First-principles data

At the optPBE-vdW level, a neutral vacant Fe site in FeSb₂O₆ (P4₂/mnm) (supercell size: 36 atoms) shows a D(E) averaged from about 0.4 eV below to about 0.4 eV above EF of 0.215 states/eV per atom, a spin polarization near the Fermi level of -40.06 %, a M_tot per cell of 11.05 μ_B and a largest on-site spin moment of 3.872 μ_B.